Within r²SCAN, Zn3WN4 in Pmn21 (remark: signs depend on the cell's orientation) is found to have a linear electrooptic coefficient r33 (ionic term) of 0.18 pm/V, a linear electrooptic coefficient r51 (ionic term) of -0.54 pm/V, a linear electrooptic coefficient r13 (ionic term) of -0.40 pm/V, a linear electrooptic coefficient r23 (ionic term) of -0.20 pm/V and a linear electrooptic coefficient r42 (ionic term) of -0.21 pm/V. chalcopyrite As2BeGe was studied in r²SCAN (remark: signs depend on the cell's orientation), where its linear electrooptic coefficient r63 (ionic term) equals 0.25 pm/V and its linear electrooptic coefficient r41 (ionic term) equals 0.42 pm/V.